formula, space group, theory, result
AlMgPTe, P3m1, r2SCAN, unit-cell volume (4 atoms) 104.0 Å³
CsAgO2, C2/c, PBEsol, volume of the unit cell (16 atoms) 383.4 Å³
Pb₄S₂SeTe, R3m, r2SCAN, unit cell volume (hexagonal axes) 701.9 Å³; number of formula units Z 3
defect stannite In₂Se₄Zn, -, N12, unit cell volume (14 atoms) 380.4 Å³
BiScSe₂Te, R3m, PBE+D3(BJ), "volume of the unit cell (hexagonal axes, 15 atoms) 408.6 Å³; volume per atom 27.24 Å³"
Ti4GaGe3Sb3Te, P-4m2, r2SCAN, volume of the conventional unit cell (24 atoms) 457.0 Å³
InNa₅O₄, Pmmn, HSE06, conventional cell volume 305.8 Å³; number of atoms in the cell 20
Na4Sr4Ti3GeRu4O24, P-43m, r2SCAN, unit cell volume 459.2 Å³; number of atoms in the cell 40